At the GGA-PBEsol level, NiMo₂ (Fm3̄m, no. 225) shows a volume of the conventional unit cell (Z = 4) of 183.9 Å³.
According to r2SCAN+U+rVV10, NiNbF₈ (P1̄, no. 2) has a volume of the conventional unit cell (Z = 2) of 257.2 Å³ and a volume per atom of 12.86 Å³.
According to r²SCAN, MgTiPtGa (F4̄3m, no. 216) has a volume of the conventional unit cell (Z = 4) of 254.7 Å³.
According to r²SCAN, TaAl (Immm, no. 71) has a volume of the conventional unit cell of 138.3 Å³ and a number of atoms in the cell of 8.
At the SevenNet-l3i5 (machine-learned potential) level, VZrN2Cl (F222) shows a volume of the conventional unit cell (20 atoms) of 304.3 Å³.
At the MACE-MPA-0 (machine-learned potential) level, Cr₄Fe (C2/m, no. 12) shows a volume of the conventional unit cell (10 atoms) of 117.6 Å³.
According to r2SCAN+rVV10, SrCdCl₄ (I4₁/a, no. 88) has a volume of the conventional unit cell of 640.3 Å³, a number of formula units Z of 4 and a volume per atom of 26.68 Å³.
According to HISS, TaNi2Al (Fm-3m) has a volume of the conventional unit cell (16 atoms) of 206.7 Å³.
At the r²SCAN level, PbTh2N2 (I4/mmm) shows a volume of the conventional unit cell of 240.7 Å³ and a number of formula units Z of 2.
According to r²SCAN, Ba₂AgOsO₆ (I4/m, no. 87) has a volume of the conventional unit cell (20 atoms) of 297.2 Å³.
At the r²SCAN level, Nb₂RuB₂ (P4/mbm, no. 127) shows a volume of the conventional unit cell (Z = 2) of 118.6 Å³.
At the r²SCAN level, Tl2AlF4 (I4/mmm) shows a volume of the conventional unit cell (Z = 2) of 235.6 Å³ and a volume per atom of 16.83 Å³.
At the r²SCAN level, Y₃Ag₄Al₄ (Immm, no. 71) shows a volume of the conventional unit cell of 455.4 Å³ and a number of atoms in the cell of 22.
According to LDA, Pt₂AgB (P3̄m1, no. 164) has a volume of the conventional unit cell of 55.05 Å³, a number of formula units Z of 1 and a volume per atom of 13.76 Å³.
At the GGA-PBE level, YZnAsO (P4/nmm, no. 129) shows a volume of the conventional unit cell (Z = 2) of 139.9 Å³.
At the TM level, Ra₄AsP₃H₄ (R3m, no. 160) shows a volume of the conventional unit cell (hexagonal axes) of 959.4 Å³, a number of atoms in the cell of 36 and a volume per atom of 26.65 Å³.